DFT results

- La2Rh4FeAs3 (space group P-4m2, tetragonal): r2SCAN volume of the conventional unit cell 182.5 Å³, number of formula units Z 1, volume per atom 18.25 Å³
- YRuH4 (space group P2_1/c, monoclinic): r2SCAN cell volume (Z = 4) 214.8 Å³
- tetragonal WSi2: PET-OMat-S (machine-learned potential) unit cell volume 82.06 Å³, number of formula units Z 2
- Zr4TaNbSi4 (space group P4/m, tetragonal): PBEsol unit-cell volume 172.9 Å³, number of formula units Z 1, volume per atom 17.29 Å³
- Na2MnF8 (space group Pnma, orthorhombic): r2SCAN+rVV10 conventional cell volume 466.0 Å³, number of formula units Z 4
- Ga2AlPAs2 (space group I-4m2): LDA cell volume V (12 atoms) 259.7 Å³
- CsRbZnSn (space group P2_1/m, monoclinic): r2SCAN volume of the conventional unit cell 332.6 Å³, number of atoms in the cell 8
- Nb2HfC3 (space group Immm): HSE06 unit-cell volume (12 atoms) 137.5 Å³, volume per atom 11.46 Å³
- NaCl-type ThC: r2SCAN0 unit cell volume 155.4 Å³, number of atoms in the cell 8
- MoGeAs (space group C2/m): r2SCAN volume of the conventional unit cell (Z = 4) 202.3 Å³, volume per atom 16.86 Å³
- Ca2TiRh5B2 (space group P4/mbm): r2SCAN conventional cell volume 281.4 Å³, number of atoms in the cell 20
- Ru3Co (space group C2/m, monoclinic): MACE-MPA-0 (machine-learned potential) cell volume 209.2 Å³, number of formula units Z 4
- TaNiB (space group Cmcm, orthorhombic): PET-OMat-S (machine-learned potential) conventional cell volume 134.2 Å³, number of atoms in the cell 12
- B2 FeSi: LDA cell volume V 20.04 Å³, number of formula units Z 1
- BaAu2Se2 (space group C2/m, monoclinic): r2SCAN unit cell volume 279.2 Å³, number of formula units Z 2
- Te2O3F2 (space group Pmn21): r2SCAN+D4 cell volume V (Z = 2) 244.3 Å³, volume per atom 17.45 Å³